Calculated properties

According to r2SCAN+rVV10, TlYGeCl₆ (space group P312, No. 149) has an energy above the ground-state hull of 53 meV per atom, a cohesion energy of 3.84 eV atom⁻¹, a calculated density of 3.51 g/cc and a spin-orbit-corrected formation energy per atom of -1.744 eV atom⁻¹.
At the DFT-HSE06 level, O on N's site in cubic Hf3N4 (space group I-43d) shows a (+1/0) charge transition level above the VBM of 1.95 eV and a (+1/0) charge transition level below the CBM of 0.00 eV.
According to DFT-r2SCAN, Ca₂NiCu intermetallic (space group P2₁/m, No. 11) has a stiffness coefficient c11 of 65.5 GPa, a stiffness coefficient c12 of 32.7 GPa, a stiffness coefficient c13 of 24.4 GPa, a stiffness coefficient c22 of 78.3 GPa, a stiffness coefficient c23 of 31.1 GPa and a stiffness coefficient c33 of 71.4 GPa.
According to DFT-r2SCAN, the (001) surface of praseodymium nickel boride Pr₂Ni₅B₄ (space group C2/m, No. 12) (top layer half a layer of Ni, then Pr) has a tensile surface stress τ averaged over in-plane directions of 2.0 N/m.
At the DFT-r2SCAN level, V₅Ru₆Rh intermetallic (space group Immm, No. 71) shows a stiffness coefficient c44 of 108 GPa, a stiffness coefficient c55 of 139 GPa and a stiffness coefficient c66 of 116 GPa.
At the DFT-r2SCAN level, the iron germanide Fe₂Ge₃ (space group R-3c, No. 167) shows a 3d-projected electron count per Fe site in the occupied bands of 6.9, a centroid of the occupied Fe 3d PDOS (E_F = 0) of -2.10 eV, a 4s-projected electron count per Ge site in the occupied bands of 1.5, a centroid of the occupied Ge 4s PDOS (E_F = 0) of -8.35 eV, a 4p-projected electron count per Ge site in the occupied bands of 2.7 and a centroid of the occupied Ge 4p PDOS (E_F = 0) of -3.19 eV.
At the DFT-r2SCAN level, the scandium zirconium niobium nitride Sc₂ZrNbN₄ (space group P2/m, No. 10) shows a bulk resistivity times mean free path along the axis where the product is largest of 14.1 ×10⁻¹⁶ Ω m².
According to DFT-r2SCAN, MnNi5 (space group Amm2) has an average Mn Bader charge of 0.59 e and an average Ni Bader charge of -0.12 e.
According to r2SCAN+rVV10 shifted to the HSE06 gap, the lead thorium fluoride PbThF₆ (space group P2/c, No. 13) has a static refractive index n(0) of 1.67, a high-frequency relative permittivity of 2.79, a refractive index at 589 nm of 1.69, a Δn(λ → ∞) of 0.024, a birefringence Δn at 589 nm of 0.025 and an Abbe number of 56.
At the DFT-r2SCAN level, Sc₆Ga₂CO (space group Fm-3m, No. 225) shows a volume per atom of 17.0 Å³/atom.
According to WC, the hafnium nickel gallium nitride Hf₄NiGaN₂ (space group P-6m2, No. 187) has an electronic density of states near the Fermi level (within about 0.2 eV) of 0.598 states/eV per atom.
According to DFT-r2SCAN, MgAg₆Zn₁₂ intermetallic (space group R-3m, No. 166) has a shortest Zn–Zn distance of 2.51 Å, a distance between the nearest silver and zinc atoms of 2.61 Å and a distance between the nearest magnesium and zinc atoms of 2.79 Å.